At the HSE06+D3 level, rhombohedral GaH12NSi3 (space group R3m) shows a calculated density of 1.419 g/cc, a nearest-neighbor distance averaged over all atoms of 1.516 angstrom, an a-axis lattice constant of 10.32 angstrom, a c-axis lattice parameter of 6.850 angstrom and a ⟨d⟩ from the Si site to its 3 NNs of 1.478 angstrom.